[r2SCAN meta-GGA] PbOsO₃ (Fd3̄m): largest sphere-integrated spin magnetisation = 0.81 μB
[r2SCAN meta-GGA] Cs₄LiPu₃O₁₂ (Fmm2): net magnetization = 0.00 μ_B/atom
[r2SCAN meta-GGA] SrPdPtGa2 (P4/nmm): ρ × λ (worst axis) = 30.9 ×10⁻¹⁶ Ω m²
[HSE06 hybrid DFT] Ga_(Ge,Si) at the NiSi₀.₅Ge₀.₅(101̄)/Si₀.₅Ge₀.₅(111) interface, 1.88×10¹⁴/cm² (remark: an idealized interface; the same calculation in r2SCAN failed its lab check): bulk-to-interface segregation energy ΔE_seg (Si₀.₅Ge₀.₅ bulk reference) = -1.12 eV, bulk-to-interface segregation energy ΔE_seg (NiSi₀.₅Ge₀.₅ bulk reference) = -0.28 eV, partition energy E_part (in NiSi₀.₅Ge₀.₅ − in Si₀.₅Ge₀.₅) = -0.84 eV, change in n-type Schottky barrier height (doped − undoped) = 0.13 eV
[r2SCAN meta-GGA] TiV₄W (F4̄3m) (remark: doubtful): bulk resistivity at room temperature = 157.2 μΩ·cm
[RPA+ on r2SCAN's orbitals] ZnS, Ga migration by the interstitial mechanism, zinc-blende, charge +1 (remark: this method missed its lab check): Em (3D) = 0.26 eV
[r2SCAN+U] YNiCoO₄ (P2₁/m): largest atomic magnetic moment = 2.86 μB, saturation magnetic polarisation Js = 0.00 T, energy by which FM order is favored over the best competing order = -87 meV per magnetic atom
[r2SCAN+rVV10] C₈H₁₂N₂O₆ (P2₁/c): nearest-neighbour H–O distance = 0.98 Å, nearest-neighbour C–H distance = 1.09 Å, nearest-neighbour C–O distance = 1.23 Å, nearest-neighbour C–N distance = 1.33 Å
[r2SCAN+U shifted to the HSE06 gap] Ag₂Ni₃Cl₈ (C2/m): optical absorption edge at 1 μm⁻¹ (direct transitions only) = 3.83 eV, calculated energy difference ΔE (absorption onset minus band gap) = 0.27 eV, optical absorption edge at 10 μm⁻¹ (direct transitions only) = 4.11 eV, α_direct at λ = 589 nm = 0.00 per μm, ideal solar cell efficiency η (thickness L = 0.5 μm, direct absorption) = 0.3 %
[r2SCAN+rVV10] Na3YBr6 (P21/c), (10-1) surface, ending in Br over Br, from the bulk band edges: surface IP = 7.60 eV
[r2SCAN meta-GGA] Sr₂AgO₂F (R3̄m): valence-band hole effective mass within the ab plane = 5.1 m_0
[HSE06 hybrid DFT] ScSbGa₂O₆ (Pcc2) (remark: doubtful: the cell and its end members may not have kept one structure): excess enthalpy over a mechanical mixture of Pcca ScGaO₃ and Pcca SbGaO₃ = 21.01 meV/atom
[r2SCAN meta-GGA] KSr₅Ti₄TaVN₁₂ (P4mm): E_f = -1.45 eV/atom
[r2SCAN meta-GGA] AgMnSnS₄ (Imma): energy separation to the next valence band of the same spin = 0.27 eV
[r2SCAN meta-GGA] anatase TiO₂ (I4₁/amd), F_O–Y_Ti complex: (1+/0) defect level above the top of the valence band = 0.16 eV
[r2SCAN+rVV10] C28H28Br2Cd2N4O10 (P-1): shear modulus G = 6.1 GPa, elastic modulus = 15.7 GPa, Poisson's ratio = 0.30, calculated density = 2.03 g/cm^3, incompressibility K = 9.6 GPa, A^U = 5.4